Nb8Sn (I4/mmm) | PBEsol | unit-cell volume: 322.5 Å³ | number of formula units Z: 2
Ca6InGaO2 (Fm-3m) | MACE-MPA-0 (machine-learned potential) | unit-cell volume: 919.6 Å³ | number of formula units Z: 4 | volume per atom: 22.99 Å³
TiO2-B | LDA | unit-cell volume: 277.2 Å³ | number of formula units Z: 8
Pt5S3Se5Te2 (P3m1) | r²SCAN+D3(BJ) | unit-cell volume: 316.8 Å³ | number of formula units Z: 1